AlCr<sub>2</sub>S<sub>4</sub> (space group Fd-3m, #227); r²SCAN; electric field gradient (EFG) V<sub>zz</sub> at aluminum nuclei 0.00 ×10²¹ V/m²; electric field gradient (EFG) V<sub>zz</sub> at chromium nuclei -0.24 ×10²¹ V/m²; quadrupole asymmetry parameter for chromium 0.00; Cr quadrupolar coupling constant C<sub>Q</sub> (absolute value) 0.867 MHz; highest nuclear quadrupole resonance frequency of chromium 0.434 MHz; electric field gradient (EFG) V<sub>zz</sub> at sulfur nuclei 5.44 ×10²¹ V/m²
TiNiSn(110) covered by Sr<sub>2</sub>SnS<sub>4</sub>(100); r²SCAN+rVV10 with HSE06 band edges; hole barrier from Sr<sub>2</sub>SnS<sub>4</sub> into TiNiSn -2.09 eV; electron barrier from TiNiSn into Sr<sub>2</sub>SnS<sub>4</sub> 0.896 eV
Na<sub>2</sub>SSe<sub>3</sub>SnZr (space group Pm, #6); rSCAN (remark: doubtful: it includes the strain energy of another functional's geometry); heat of formation -1.27 eV per atom
AgCu<sub>2</sub>Se<sub>2</sub> (space group P2<sub>1</sub>/m, #11); r²SCAN+rVV10; heat of formation -0.13 eV per atom
CuSc<sub>2</sub>Si (space group Amm2, #38); r²SCAN; heat of formation -0.58 eV per atom
sillenite Bi<sub>12</sub>GeO<sub>20</sub>, O<sub>i</sub> center; r²SCAN with HSE06 band edges (remark: further charges may be stable); (0/2+) defect level above the top of the valence band 1.06 eV; (0/2+) defect level below the bottom of the conduction band 2.56 eV
CaPtRhY (space group F-43m, #216); r²SCAN; interband ε<sub>2</sub> at 3 eV 5.4; interband ε<sub>2</sub> at 5 eV 9.8
Ti4GaSbN2 (space group P-6m2); r²SCAN; mean Bader charge on titanium atoms 1.46 e; mean Bader charge on gallium atoms -1.01 e; mean Bader charge on antimony atoms -0.97 e; mean Bader charge on nitrogen atoms -1.94 e
Tl3Fe2PaO6 (space group P-3m1); r²SCAN+U; effective mass of conduction electrons within the a–b plane 1.2 m₀; electron mass parallel to the c-axis 1.0 m₀
Br<sub>4</sub>C<sub>6</sub>NaO<sub>2</sub> (space group P2<sub>1</sub>/c, #14); HSE06; largest magnitude of the magnetisation integrated over one O-centred atomic sphere 0.11 μB
IrPtScZn (space group F-43m, #216); vdW-DF-cx; density of states within about 0.4 eV of the Fermi energy 0.371 states/eV per atom
Cr<sub>4</sub>MoSc (space group F-43m, #216); PET-OMat-S (machine-learned potential); longitudinal wave speed c<sub>L</sub> in a polycrystal 6.371 km/s; transverse sound velocity v<sub>t</sub> of the polycrystalline aggregate 3.101 km/s; Debye temperature from elastic constants 432.1 K